Task: estimate the r²SCAN result for AlAs$_3$In$_4$P$_2$ [Cm].
Answer: cell volume V (20 atoms) 522.8 Å³